r2SCAN predicts that orthorhombic Pb₂SrBaSb₂O (Imm2) has a volume of 31 Å³ per atom.

HSE06 gives orthorhombic GaNiIrLi (Imm2) a volume of 12 Å³ per atom.

r²SCAN+rVV10 gives monoclinic N₂H₇ScF₄ (C2) a volume of 8 Å³ per atom.

r2SCAN gives orthorhombic FeY₂Si₂ (Immm) a volume of 20 Å³ per atom.